Simulation summary

MnF2 (space group Fm-3m) | r²SCAN+U | total spin moment 0.00 μB/formula unit